| crystal | symmetry | functional | result |
|---|---|---|---|
| FrAuI$_2$Cl | I4/mmm | r2SCAN+rVV10 | computed band gap 0.6 eV |
| SrTl$_2$Se$_2$O$_8$ | R$\bar{3}$m | DFT-r2SCAN | electron effective mass 0.65 m_e |
| ErZnIn | P6$_3$/mmc | DFT-r2SCAN | ε′(633 nm) -2.4; imaginary dielectric function ε$_2$(633 nm) 12 |
| Mn$_7$P$_4$ | P$\bar{6}$m2 | DFT-r2SCAN | G 79.8 GPa; Young's modulus 197 GPa; lateral contraction ratio ν 0.23; mass per unit volume 6.11 g/cc; B 122 GPa; universal anisotropy 0.08 |